Calculated properties

Sr₂Pt₂Si in C2/c by r²SCAN → N(EF) 0.40 per eV per atom
Zr3Ni3Ga8 in C2/m by r²SCAN → N(EF) 0.59 per eV per atom
ScCoAl in P-62m by r²SCAN → N(EF) 0.55 per eV per atom
Hf₃GeC in Cmcm by r²SCAN → N(EF) 0.45 per eV per atom